DFT results

| Compound | Space group | System | Theory | Remark | Result | measured |
|---|---|---|---|---|---|---|
| amorphous As19Te81 | - | - | r2SCAN+rVV10 | a learned potential made the glass | vibrational entropy S_vib at room temperature 6.04 k_B per atom; zero-point energy (ZPE) 17.8 meV/atom | - |
| SnS | No. 186 | - | r2SCAN+rVV10 | - | E above hull 108 meV/atom; cohesive energy per atom 3.69 eV atom⁻¹; density of states at the Fermi energy 0.02 per eV per atom; unrenormalized Sommerfeld coefficient γ_0 0.12 mJ/(mol K²); mass density 4.61 g/cc; spin-orbit-corrected formation energy per atom -0.405 eV atom⁻¹ | SnS (Pnma): cohesive energy = 682 kJ/mol, or 3.53 eV per atom (heats of formation), density = 5.08 g/cm³ (288 to 298 K), formation enthalpy = -100 kJ/mol (298 K) |
| Li3AlB2O6 | No. 2 | - | r²SCAN | - | phonon contribution to the entropy (T = 50 K) 5 J/(mol K); phonon contribution to the entropy (T = 100 K) 29 J/(mol K); phonon contribution to the entropy (T = 200 K) 91 J/(mol K); phonon contribution to the entropy (T = 298 K) 154 J/(mol K); phonon contribution to the entropy (T = 600 K) 307 J/(mol K); phonon contribution to the entropy (T = 1000 K) 444 J/(mol K) | - |
| ordered Cd0.5Hg0.25Zn0.25S | No. 115 | - | PET-OMAD-S (machine-learned potential) | - | lowest optical phonon frequency at Γ (imaginary shown as negative) 26.69 cm^-1; orientation-averaged linear thermal expansion coefficient α_L(300 K) 4.463 10⁻⁶/K; mode-averaged Grüneisen parameter at room temperature 0.516; constant-pressure heat capacity (Cp) at room temperature 46.34 J/(mol K); absolute entropy at 298.15 K 73.24 J/(mol K) | - |
| melt-quenched amorphous B0.37Si0.32Y0.31OxNy (N/(N+O) = 0.5) | - | - | r2SCAN+rVV10 | a learned potential made the glass | vibrational entropy S_vib at room temperature 1.73 k_B per atom; zero-point energy (ZPE) 103 meV/atom | - |
| Al2Ru | No. 225 | with the lattice vectors of PtAl2 | PBEsol+DMFT | - | linear specific heat coefficient γ 3.480 mJ/(mol K²) | - |
| Mo12PtGe3 | Pmmm | - | r²SCAN | - | E above hull 4 meV/atom; cohesive energy per atom 5.46 eV atom⁻¹; density of states at the Fermi energy 0.45 per eV per atom; unrenormalized Sommerfeld coefficient γ_0 17.1 mJ/(mol K²); mass density 10.72 g/cc; spin-orbit-corrected formation energy per atom -0.155 eV atom⁻¹ | - |
| RuGa2 | I4/mmm | - | PBEsol+DMFT | - | linear specific heat coefficient γ 1.518 mJ/(mol K²) | - |
| BaMo2(PO4)3 | R-3c | - | r2SCAN+U | - | E above hull 22 meV/atom; density of states at the Fermi energy 0.16 per eV per atom; unrenormalized Sommerfeld coefficient γ_0 6.7 mJ/(mol K²); mass density 3.96 g/cc | - |
| Ga5RhY | No. 123 | - | r²SCAN | - | E above hull 14 meV/atom; cohesive energy per atom 4.01 eV atom⁻¹; density of states at the Fermi energy 0.26 per eV per atom; unrenormalized Sommerfeld coefficient γ_0 4.20 mJ/(mol K²); mass density 7.14 g/cc | - |
| TiSc2P3 | No. 12 | - | r²SCAN | - | E above hull 40 meV/atom; cohesive energy per atom 5.34 eV atom⁻¹; density of states at the Fermi energy 0.37 per eV per atom; unrenormalized Sommerfeld coefficient γ_0 5.22 mJ/(mol K²); mass density 3.64 g/cc | - |
| CsMnI3 | P63/mmc | - | r2SCAN+U+rVV10 | - | phonon contribution to the entropy (T = 50 K) 72.0 J/(mol K); phonon contribution to the entropy (T = 100 K) 141.5 J/(mol K); phonon contribution to the entropy (T = 200 K) 222.5 J/(mol K); phonon contribution to the entropy (T = 298 K) 271.0 J/(mol K); phonon contribution to the entropy (T = 600 K) 357.5 J/(mol K); phonon contribution to the entropy (T = 1000 K) 421.0 J/(mol K) | - |
| Co4RuZr5 | No. 123 | (110) slab, film 4.5 angstroms in thickness | PBEsol+DMFT | - | linear specific heat coefficient γ 27.11 mJ/(mol K²) | - |
| Sc5PtGa4 | P4/mmm | - | r²SCAN | - | E above hull 47 meV/atom; cohesive energy per atom 4.50 eV atom⁻¹; density of states at the Fermi energy 0.36 per eV per atom; unrenormalized Sommerfeld coefficient γ_0 8.4 mJ/(mol K²); mass density 6.29 g/cc; spin-orbit-corrected formation energy per atom -0.773 eV atom⁻¹ | - |
| Au5Zn4Al | P4/mmm | - | r²SCAN | - | E above hull 30 meV/atom; cohesive energy per atom 2.90 eV atom⁻¹; density of states at the Fermi energy 0.23 per eV per atom; unrenormalized Sommerfeld coefficient γ_0 5.4 mJ/(mol K²); mass density 13.48 g/cc; spin-orbit-corrected formation energy per atom -0.248 eV atom⁻¹ | - |
| Ni6Pt | No. 148 | - | PBEsol+DMFT | - | linear specific heat coefficient γ 118.65 mJ/(mol K²) | - |
| ZnMoCl6 | R-3 | - | PBEsol+DMFT | - | linear specific heat coefficient γ 99.84 mJ/(mol K²) | - |
| Mo3B4 | Immm | - | PBEsol+DMFT | - | linear specific heat coefficient γ 8.407 mJ/(mol K²) | - |
| Sn2CrTi6 | No. 189 | - | r²SCAN | - | E above hull 86 meV/atom; cohesive energy per atom 4.45 eV atom⁻¹; density of states at the Fermi energy 0.42 per eV per atom; unrenormalized Sommerfeld coefficient γ_0 8.91 mJ/(mol K²); mass density 5.90 g/cc; spin-orbit-corrected formation energy per atom -0.220 eV atom⁻¹ | - |
| Ga2Zn2Ti3 | No. 65 | - | r²SCAN | - | E above hull 35 meV/atom; cohesive energy per atom 3.63 eV atom⁻¹; density of states at the Fermi energy 0.51 per eV per atom; unrenormalized Sommerfeld coefficient γ_0 8.40 mJ/(mol K²); mass density 6.45 g/cc | - |
| AlAu6Sr | No. 166 | - | r²SCAN | - | E above hull 62 meV/atom; cohesive energy per atom 3.65 eV atom⁻¹; density of states at the Fermi energy 0.19 per eV per atom; unrenormalized Sommerfeld coefficient γ_0 3.60 mJ/(mol K²); mass density 12.31 g/cc; spin-orbit-corrected formation energy per atom -0.409 eV atom⁻¹ | - |
| Zn2Cu4Ni3 | No. 12 | - | r²SCAN | - | E above hull 47 meV/atom; cohesive energy per atom 3.67 eV atom⁻¹; density of states at the Fermi energy 0.51 per eV per atom; unrenormalized Sommerfeld coefficient γ_0 10.80 mJ/(mol K²); mass density 9.09 g/cc | - |
| RhMo | No. 187 | - | r²SCAN | - | lowest optical phonon frequency at Γ (imaginary shown as negative) 156.6 cm^-1; orientation-averaged linear thermal expansion coefficient α_L(300 K) 7.159 10⁻⁶/K; linear thermal expansivity normal to the c-axis at room temperature 5.976 10⁻⁶/K; linear thermal expansion coefficient parallel to the c axis at room temperature 9.525 10⁻⁶/K; mode-averaged Grüneisen parameter at room temperature 2.207; constant-pressure heat capacity (Cp) at room temperature 48.96 J/(mol K) | - |
| MgEuSr2Si2O8 | No. 14 | - | harmonic phonons (r2SCAN, with PBEsol+U's Born charges) | - | upper edge divided by lower edge of the lowest-frequency gap in the r2SCAN phonon spectrum (set to 1 without a gap) 1.1; zero-point energy (r2SCAN) 72.6 meV/atom; vibrational entropy S_vib at 298 K (r2SCAN) 291 J/(mol K); C_V(298 K) from r2SCAN harmonic phonons 256 J/(mol K) | - |